Calculated properties

When Nb2WVO8 [Cmmm, #65] is calculated with r²SCAN+D3(BJ) (remark: not the ground state), the unit cell volume is 269.2 Å³ and the number of formula units Z is 2. When HgS [C2] is calculated with PBEsol, the volume of the unit cell (12 atoms) is 279.9 Å³. We ran PBE on HfZrNbN3 [P21/m] and found that its unit cell volume (12 atoms) is 138.5 Å³. When TlLi3Se2 [Cmme, #67] is calculated with PET-OMat-S (machine-learned potential), the unit cell volume is 775.7 Å³ and the number of atoms in the cell is 24. We ran PBEsol on cubic barium difluoride [Fm-3m, #225] and found that its unit cell volume is 230.4 Å³ and its number of formula units Z is 4. We ran r2SCAN on La2Pd4Pt2P [I4/mmm, #139] and found that its volume of the conventional unit cell is 338.4 Å³ and its number of atoms in the cell is 18. When CaLuAlO4 [I4mm, #107] is calculated with r2SCAN, the cell volume (Z = 2) is 153.3 Å³. When Pd2PtAu3 [P-1, #2] is calculated with r2SCAN, the unit cell volume is 194.6 Å³, the number of atoms in the cell is 12 and the volume per atom is 16.22 Å³. We ran SevenNet-0 (machine-learned potential) on Mg2CdZn3O6 [R3] and found that its volume of the conventional unit cell (hexagonal axes) is 469.0 Å³, its number of formula units Z is 3 and its volume per atom is 13.03 Å³. When SrCa4S5 [C2/m, #12] is calculated with PBEsol, the volume of the conventional unit cell is 463.8 Å³, the number of formula units Z is 2 and the volume per atom is 23.19 Å³. We ran MACE-MPA-0 (machine-learned potential) on Mg4Sn3SiN8 [P3m1, #156] and found that its unit cell volume is 216.2 Å³, its number of formula units Z is 1 and its volume per atom is 13.51 Å³. When Ga4Ge3O12 [Pnma, #62] is calculated with HSE06, the cell volume is 880.1 Å³ and the number of formula units Z is 4. When Cu2PtF6 [C2/c, #15] is calculated with r²SCAN+U+rVV10, the unit-cell volume (36 atoms) is 441.7 Å³. We ran PET-OMat-S (machine-learned potential) on CeFeGe2 [Cmcm, #63] and found that its unit cell volume (16 atoms) is 296.8 Å³. We ran r²SCAN+D4 on ThOSe (thorium oxide selenide) [P4/nmm, #129] and found that its unit cell volume (Z = 2) is 114.3 Å³. When Ag10In6P7 [P-4m2, #115] is calculated with r2SCAN, the volume of the conventional unit cell is 505.5 Å³ and the number of formula units Z is 1. We ran PBEsol on ScGeO [P4/nmm, #129] and found that its unit-cell volume (Z = 2) is 83.94 Å³. When Zn12SbAs7O24 [P1, #1] is calculated with SevenNet-0+D3(BJ) (machine-learned potential), the unit cell volume is 669.3 Å³ and the number of atoms in the cell is 44. When CdHg4SeTe4 [R3m, #160] is calculated with SOGGA11, the unit-cell volume (hexagonal axes) is 1125 Å³ and the number of atoms in the cell is 30. We ran PBE on ZrHf2Nb2N5 [R3m, #160] and found that its unit cell volume (hexagonal axes, Z = 3) is 341.7 Å³. When LaEr2Al [P4/mmm, #123] is calculated with r2SCAN, the unit cell volume (Z = 1) is 115.0 Å³. When Nb3Ni2 [I4/mmm] is calculated with r²SCAN-L, the unit cell volume is 150.4 Å³ and the number of atoms in the cell is 10. We ran PET-OMat-S (machine-learned potential) on RbMnSe2 [I-4m2, #119] and found that its volume of the unit cell is 230.9 Å³, its number of formula units Z is 2 and its volume per atom is 28.86 Å³. When AuPdZn2 [Fm-3m, #225] is calculated with PET-MAD-S 1.6 (machine-learned potential), the unit cell volume is 235.3 Å³ and the number of atoms in the cell is 16. We ran LDA on GeSiO4 [Pmn21] and found that its unit cell volume (12 atoms) is 101.1 Å³ and its volume per atom is 8.423 Å³. We ran r2SCAN on Ta3W2Mo3 [Immm] and found that its cell volume is 263.8 Å³ and its number of atoms in the cell is 16. When LaIn [I4/mmm, #139] is calculated with PET-OMat-S (machine-learned potential), the unit cell volume is 490.7 Å³ and the number of atoms in the cell is 16. We ran HSE06 on Ga5P4Sb [R3m, #160] and found that its cell volume V (hexagonal axes) is 659.1 Å³, its number of atoms in the cell is 30 and its volume per atom is 21.97 Å³. We ran CHGNet 0.3.0 (machine-learned potential) on MnNb2O6 (manganese(II) niobate) [C2/m, #12] and found that its cell volume is 237.8 Å³ and its number of atoms in the cell is 18. When InAl3As4 [Cc] is calculated with PBEsol, the conventional cell volume is 771.8 Å³ and the number of atoms in the cell is 32. When CoAg2Cu [R3m] is calculated with PET-OMat-S (machine-learned potential), the cell volume V (hexagonal axes, Z = 3) is 176.7 Å³. We ran LDA on ScSbSe3 [P21/m] (remark: doubtful: it relaxed to a cell whose proportions differ from the given one's by over 8%) and found that its cell volume (10 atoms) is 252.7 Å³ and its volume per atom is 25.27 Å³.